Computed values

formula  symmetry  functional  result
ordered CuIn₀.₅Al₀.₅O₂  P2/m  GGA-PBE  volume of the unit cell (8 atoms) 97.59 Å³; volume per atom 12.20 Å³
Na₂FeSnO₄  P2/m  r²SCAN+U  volume of the unit cell (Z = 1) 93.12 Å³
RuNiAl₂  P4/mmm  PET-OMat-S (machine-learned potential)  volume of the unit cell (Z = 1) 51.46 Å³
TaP  P6̄m2  PET-OMAD-S (machine-learned potential)  volume of the unit cell 30.91 Å³; number of atoms in the cell 2
CdBeSe₂  I4̄2d  PET-OMAD-S (machine-learned potential)  volume of the unit cell 347.1 Å³; number of formula units Z 4
SnSSe  P3̄m1  MACE-MPA-0+D3(BJ) (machine-learned potential)  volume of the unit cell 144.2 Å³; number of formula units Z 2
Mg2CdSe3  Cc  HSE  volume of the unit cell (24 atoms) 652.7 Å³
Tl₂O₂ClBr  Pmm2  HSE06+D3  volume of the unit cell 134.1 Å³; number of formula units Z 1